Calculated properties

At the DFT-r2SCAN level, wurtzite boron phosphide (11-20) (top layer BP, then BP, from the bulk band edges) shows a VBM depth below vacuum of 4.98 eV.
At the r2SCAN+U level, the (101) surface of BaCrF4 (space group I4/mcm) (ending in F over Ba, from the bulk band edges) shows a VBM depth below vacuum of 3.56 eV.
According to DFT-r2SCAN, orthorhombic PdMg2O4 (110) (space group Cmmm) (top layer half a plane of Mg, then 2 O, from the bulk band edges) has a VBM depth below vacuum of 3.62 eV.
According to DFT-HSE06, rhombohedral boron carbide (10-11) (top layer half a plane of B, then B and 2 B, from the bulk band edges) has a VBM depth below vacuum of 6.46 eV.